formula	symmetry	case	functional	remark	result	experiment
rock-salt ZrC	-	-	DFT-r2SCAN	-	density of states within about 0.4 eV of the Fermi energy 0.143 states/eV per atom; polarization-averaged intraband plasma energy 3.220 eV; directionally averaged resistivity–mean free path product 32.35 10⁻¹⁶ Ω m²	-
KLi2Be3P3	P-31m	-	r2SCAN+rVV10	-	atomic volume 16.2 Å³ per atom	-
Bi2Si2O7	P-1, #2	start: r²SCAN	GW (G0W0 from r2SCAN)	-	calculated Eg 5.64 eV	-
Zr3Ir5B2	P4/mbm	-	DFT-PBE	-	atomic volume 14.8 Å³ per atom	-
CaBe2P2	P-3m1, #164	on the lattice of CaBe2As2	r2SCAN+D3(BJ)	-	conduction-band effective mass 0.41 mₑ	-
TiBeSi	P63/mmc, #194	-	DFT-r2SCAN	-	r2SCAN electron-phonon resistivity at 300 K in the lowest-resistivity direction 10.58 uOhm cm; ρ_max/ρ_min over crystal directions in r2SCAN 1.42; phonon contribution to the resistivity at 77 K (Ziman formula, r2SCAN meta-GGA) 0.97 uOhm cm; r2SCAN relative temperature coefficient of the electron-phonon resistivity, d(ln ρ)/dT, at 300 K 0.44 % per K; Drude relaxation time at 300 K 32.7 fs; plasma energy ħω_p (r2SCAN) 3.37 eV	-
Ti2TcB4	Imm2	-	phonons alone in r2SCAN, at 300 K	-	r2SCAN electron mean free path at 300 K 6.0 nm	-
AlAs	-	-	rVV10	doubtful	conduction-band effective mass 0.33 mₑ	electron mass 0.35 m_e (zincblende, X minimum)
LiZn4P3	R-3m, #166	temperature: 300	PET-OMAD, anharmonic (SCPH), static frequency at 300 K (on a structure that the potential relaxed and DFT didn't)	-	static frequency of the lowest Γ-point optical phonon at 300 K from SCPH with a machine-learned potential -36 cm⁻¹	-
Ba2V5O9	P4/mmm, #123	-	DFT-PBE	-	incompressibility 183 GPa	-
Ca4MgTl5	P4/mmm, #123	-	r2SCAN, from the optical spectrum	-	conduction-electron plasma energy 6.23 eV	-
L12 YIn3	-	-	DFT-r2SCAN	without LO-TO splitting	highest Γ-point phonon frequency 164 cm⁻¹	-
CaPb2As2	P-3m1	-	r2SCAN+rVV10	-	ΔHf -0.64 eV/atom	-
Ce2Al7Sb10	P-4m2, #115	-	DFT-PBE	-	D_calc 5.00 g/cm³; formation energy with respect to competing phases 34 meV/atom; atomization energy per atom 3.47 eV/atom; DOS(EF) 1.00 per eV per atom	-
NiMo	Pm-3m, #221	-	EAM (force field)	-	atomic volume 13.7 Å³ per atom	-
fluorite-type LuH2	Fm-3m, #225	at 4 GPa	DFT-PBEsol	-	density of states within about 0.2 eV of the Fermi energy 0.187 states/eV per atom; ⟨vF⟩ 7.297 10⁵ m/s; polarization-averaged intraband plasma energy 5.231 eV; directionally averaged resistivity–mean free path product 13.39 10⁻¹⁶ Ω m²	-